At the PBEsol level, cubic Cs4Br3Cl in No. 229 shows a cell volume of 594.2 Å³ and a number of atoms in the cell of 16.
At the PBEsol level, rhombohedral Ta2CoAl3 in No. 166 shows a unit cell volume (hexagonal axes) of 259.3 Å³, a number of atoms in the cell of 18 and a volume per atom of 14.41 Å³.
According to r²SCAN+U+rVV10, triclinic Mn2O2(TeO3) in No. 2 has a conventional cell volume of 209.3 Å³ and a number of atoms in the cell of 16.
According to r²SCAN+U, orthorhombic CuAl2Si2O7F2 in No. 62 has a volume of the unit cell (56 atoms) of 593.0 Å³.
At the PBEsol level, PtIrNi2Al4 in Pmm2 shows a cell volume of 102.8 Å³, a number of formula units Z of 1 and a volume per atom of 12.86 Å³.
According to PBEsol, Ca2BiBr in R-3m has a volume of the unit cell (hexagonal axes, Z = 3) of 380.2 Å³.
At the PET-OMat-S (machine-learned potential) level, tetragonal TiVO4 in No. 113 shows a conventional cell volume of 126.0 Å³ and a number of formula units Z of 2.
According to PBEsol, Heusler Ru2HfSn has a cell volume V of 258.6 Å³ and a number of formula units Z of 4.